## ordered PbZr0.5Ti0.5O3 (#99)
DFT-PBEsol results
unit cell volume (10 atoms): 134.2 Å³
volume per atom: 13.42 Å³